Within PET-OMat-S (machine-learned potential), BaC2N2Se2 (space group C2/c, monoclinic) is found to have a lowest optical phonon frequency at Γ (imaginary shown as negative) of 14.45 cm-1.
Within PBEsol, Rh4AgLi (space group Pmmm) (+3.6% shear strain between [010] and [001]) is found to have a lowest optical phonon frequency at Γ (imaginary shown as negative) of 77.07 cm-1.
Within r²SCAN, Hf3Si3N8 (space group R-3m, rhombohedral) is found to have a lowest optical phonon frequency at Γ (imaginary shown as negative) of 121.5 cm-1.
Within PBEsol, BaSiN2 (space group I-42d, tetragonal) ((110)-plane biaxial strain: +1.6%) is found to have a lowest optical phonon frequency at Γ (imaginary shown as negative) of 60.95 cm-1, an average ε∞ of 6.200 and a n_avg (long-wavelength limit, mean over directions) of 2.490.